{"compound": "Mo15S19 (0001) surface", "space_group": "No. 176", "system": "S termination above 3 Mo, 3 S and S", "method": "DFT-r2SCAN", "electron work function [eV]": 5.5}
{"compound": "InSbSe3", "space_group": "Cmc21", "system": "+3% uniaxial strain along [100]", "method": "rVV10", "lowest optical-branch frequency at the BZ center (negative for an imaginary mode) [1/cm]": 32.27}
{"compound": "BaLaAgTe2Se", "space_group": "No. 63", "method": "r²SCAN + SOC", "intrinsic a-axis conductivity normalised by the relaxation time τ at 600 K [×10¹⁸ per Ω m s]": 4.4e-05, "intrinsic a-axis conductivity normalised by the relaxation time τ at 900 K [×10¹⁸ per Ω m s]": 0.0043, "σb/τ (undoped, 600 K) [×10¹⁸ per Ω m s]": 3.1e-05, "σb/τ (undoped, 900 K) [×10¹⁸ per Ω m s]": 0.0030, "σcc/τ at zero doping and T = 600 K [×10¹⁸ per Ω m s]": 1.5e-05, "σcc/τ at zero doping and T = 900 K [×10¹⁸ per Ω m s]": 0.0014}
{"compound": "Li2GeF6", "space_group": "P42/mnm", "method": "r²SCAN+rVV10", "shear modulus [GPa]": 36, "elastic modulus [GPa]": 91}
{"compound": "HfZr2Ru3", "space_group": "P4/mmm", "method": "DFT-r2SCAN", "real part of the dielectric function at 633 nm": 5.5, "imaginary part of the dielectric function at 633 nm": 24}
{"compound": "Co2Sb3As3", "space_group": "No. 148", "method": "DFT-HSE06", "calculated band gap [eV]": 0.7}
{"compound": "Al2GeO", "space_group": "No. 122", "method": "DFT-r2SCAN", "percentage change in lattice constant a for a volume change of 1%": 0.39, "percent c-axis strain at 1% volumetric strain": 0.21}
{"compound": "zinc selenide", "space_group": "No. 160", "system": "free holes", "method": "HSE06 + SOC", "S at carrier concentration 1e+18 cm⁻³ and T = 900 K [μV K⁻¹]": 652, "S at carrier concentration 1e+19 cm⁻³ and T = 900 K [μV K⁻¹]": 454, "S at carrier concentration 1e+20 cm⁻³ and T = 900 K [μV K⁻¹]": 261, "S at carrier concentration 1e+21 cm⁻³ and T = 900 K [μV K⁻¹]": 105}